DFT results

Crystal	Symmetry	Case	Method	Remark	Result
CrRh4	I4/m	-0.5% uniaxial strain along [100]	DFT (r2SCAN)	-	lowest zone-centre optic mode frequency (negative when imaginary) 163.5 cm⁻¹
Au2Cd3	P-3m1	-	PET-OMat-S (machine-learned potential)	-	lowest zone-centre optic mode frequency (negative when imaginary) 45.22 cm⁻¹
Mo2RuIr5Al4	I4/mmm	+1.6% uniaxial strain along [100], other dimensions held	PET-MAD-S 1.6 (machine-learned potential)	-	lowest zone-centre optic mode frequency (negative when imaginary) -113.3 cm⁻¹
Ta6NiPt3	Amm2	+1.5% biaxial strain in the (100) plane, other dimensions held	PET-OMat-S (machine-learned potential)	-	lowest zone-centre optic mode frequency (negative when imaginary) 44.94 cm⁻¹
SnGe5Se5Te	P2/m	-	MACE-MPA-0 (machine-learned potential)	-	lowest zone-centre optic mode frequency (negative when imaginary) -72.90 cm⁻¹
Sb2B3P4As	R3m	-	DFT (r2SCAN)	-	lowest zone-centre optic mode frequency (negative when imaginary) -27.48 cm⁻¹
full-Heusler Co2FeSi	-	(001) biaxial strain, ε = +0.75%	hybrid DFT (HSE06)	-	lowest zone-centre optic mode frequency (negative when imaginary) 247.7 cm⁻¹
Ti2PtAl3	R-3m	-	EAM (force field)	doubtful: it relaxed to a cell whose proportions differ from the given one's by over 8%	lowest zone-centre optic mode frequency (negative when imaginary) -63.12 cm⁻¹
MgZnSeTe	R3m	-	PET-OMAD-S (machine-learned potential)	-	lowest zone-centre optic mode frequency (negative when imaginary) 43.38 cm⁻¹; average κL at 300 K 10.45 W/mK; κph(300 K) perpendicular to the c axis 11.28 W/mK; κph ∥ c at 300 K 8.769 W/mK; mean phonon thermal conductivity κph at 300 K, excluding phonon-isotope scattering 10.78 W/mK
alpha-tin monosulfide	-	(001) biaxial strain, ε = -3%	DFT-PBEsol	-	lowest zone-centre optic mode frequency (negative when imaginary) 44.24 cm⁻¹
Sc2Se2Te	Immm	-	hybrid DFT (HSE06)	-	lowest zone-centre optic mode frequency (negative when imaginary) 48.98 cm⁻¹
TlHSe	P-1	-	rVV10	-	lowest zone-centre optic mode frequency (negative when imaginary) 23.75 cm⁻¹
pentacene	P-1	under an applied pressure of 0.5 GPa	rVV10	-	lowest zone-centre optic mode frequency (negative when imaginary) 45.08 cm⁻¹
HfTiSe2Te2	P2/m	-1% uniaxial deformation along [010]	r2SCAN+D3(BJ)	-	lowest zone-centre optic mode frequency (negative when imaginary) -117.0 cm⁻¹
Ti2NbSi6	C222	-	MACE-MPA-0 (machine-learned potential)	-	lowest zone-centre optic mode frequency (negative when imaginary) 164.2 cm⁻¹
ScLuZr6	P-6m2	-	PET-OMat-S (machine-learned potential)	-	lowest zone-centre optic mode frequency (negative when imaginary) 80.00 cm⁻¹